* C18H36F6N4NiO6S4 (P-1): r²SCAN+rVV10 electric field gradient (EFG) Vzz at nickel nuclei -15.8 ×10²¹ V/m², EFG asymmetry (Ni) 0.31, absolute value of eQV_zz/h at the nickel nucleus 61.8 MHz, Ni NQR frequency ν_NQR (highest line) 31.4 MHz